Computed values

compound & space group & theory & formation energy per atom [eV atom⁻¹] \\
\hline
triclinic PdAu2Cl4 & #2 & r²SCAN+rVV10 & -0.46 \\
tetragonal Lu2RuIn & #123 & r2SCAN meta-GGA & -0.60 \\